| compound | symmetry | case | theory | remark | result |
|---|---|---|---|---|---|
| EuScO3 | Pnma | - | r2SCAN | - | net magnetization 1.2 μB/atom |
| RbPaS3 | Pm-3m | Cl(S) | r2SCAN+rVV10 with HSE06 band edges | - | ZPL energy for hole capture by the 0 charge state 1.59 eV; Franck–Condon relaxation energy on hole trapping by the 0 charge state 0.24 eV; mean phonon energy of the q → q + 1 hole-capture transition with q = 0 51 meV; lower bound on the Huang–Rhys factor S for hole capture in charge state 0 4.7; ΔEb (classical, nonradiative hole capture, q = 0) 1.90 eV; luminescence peak if a centre of charge 0 captures a hole radiatively 1.35 eV |
| C14H18N2O4S | P-1 | - | r2SCAN+rVV10 | - | mean Bader atomic volume of carbon 9.4 Å^3; mean Bader atomic volume of hydrogen 5.9 Å^3; mean Bader atomic volume of oxygen 16.6 Å^3; mean Bader atomic volume of nitrogen 12.3 Å^3; mean Bader atomic volume of sulfur 7.0 Å^3 |
| Ag3PS4 | Pmn21 | - | r2SCAN | - | E_f -0.3 eV/atom |
| BaSnTe | P-6m2 | - | PBEsol | without LO-TO splitting | highest optical phonon frequency at Γ 93 cm^-1 |
| Cs2NpBr4F2 | C2/m | - | r2SCAN+rVV10 | - | energy above the convex hull 41 meV atom⁻¹; cohesive energy (E_coh) 4.08 eV/atom; density 4.92 g/cm3; SOC-corrected formation energy -2.483 eV/atom |
| B2 TiZn | - | - | r2SCAN | - | net magnetization 0.0 μB/atom |
| Ca8LaPd6 | R-3 | - | r2SCAN | - | mean Bader charge on calcium atoms 1.28 e; mean Bader charge on lanthanum atoms 1.33 e; mean Bader charge on palladium atoms -1.92 e |